When tetragonal OsIr₂Al₂Ge₅ in I4/mmm, tetragonal is calculated with r2SCAN, the width of the hyperbolic range of photon energy is 0.00 eV, the chroma C* is 5, the lightness L* is 68, the redness a* is 4, the yellowness b* is -2 and the least plasma energy over polarisations is 2.71 eV.

When a ZrS₂/ZrSSe heterobilayer is calculated with r2SCAN+rVV10 with HSE06 band edges (remark: this method failed a lab check: barrier for holes), the hole barrier from the lower sheet into the upper is 0.655 eV.

When tetragonal ScZrPdZn in P4mm, tetragonal is calculated with r2SCAN (remark: metallic, and in good metals electrons carry most of the heat), the bulk over shear modulus is 2.85, the longitudinal sound speed is 4.82 km/s, the transverse sound speed is 2.36 km/s, the mean sound speed is 2.65 km/s, the Debye temperature is 299 K and the minimum lattice thermal conductivity is 0.76 W/(m K).

We ran r2SCAN+U+rVV10 on RbHgFe2Cl8 in C2/m and found that its electrons per atom (filled shells, Cl 3p) is 5.6 and its band centre from the valence band top (filled shells, Cl 3p) is -3.19 eV.